| formula | symmetry | system | theory | remark | result |
|---|---|---|---|---|---|
| Ta2Cu | I4/mmm | - | r²SCAN | - | wavelength (dip in reflectance) 490 nm; reflectance (dip in reflectance) 51 % |
| NaAg2BiI6 | R3, rhombohedral | - | r²SCAN+rVV10 | - | energy above hull 34 meV/atom; cohesive energy 2.45 eV/atom; density 5.64 g/cm³; formation energy with spin-orbit coupling -0.532 eV/atom |
| RaReF6 | R-3m, rhombohedral | - | r²SCAN | - | electron mass (in the ab plane) 15 m_e; electron mass (along c) 16 m_e |
| yavapaiite-type BaSn(PO4)2 | - | point defect V_{O}, Wyckoff position 4i (0.31, 0, 0.88), at the chemical potential limit that most favours the defect | r²SCAN with HSE06 band edges | further charges may be stable | formation energy with Fermi level in mid gap 1.46 eV |
| BaNi2TiO6 | C2/m | - | r²SCAN+U | - | energy of formation -2.2 eV per atom |
| Bi0.5Sb1.5MgO6 | P42/mnm | random alloy | r²SCAN | - | volume 12 Å³ per atom |
| CuAlTeSe | Cc, monoclinic | n-type carriers | HSE06 + SOC | - | Seebeck coefficient at 600 K (doping 1e+18 per cm³) -353 μV/K; Seebeck coefficient at 600 K (doping 1e+19 per cm³) -176 μV/K; Seebeck coefficient at 600 K (doping 1e+20 per cm³) -116 μV/K |
| ZrTe2 | C2/m | - | r²SCAN+rVV10 | - | interband ε2 (0.5 eV) 7.3; interband ε2 (0.75 eV) 11; interband ε2 (1 eV) 9.8; interband ε2 (1.25 eV) 11; interband ε2 (1.5 eV) 11; interband ε2 (2 eV) 10 |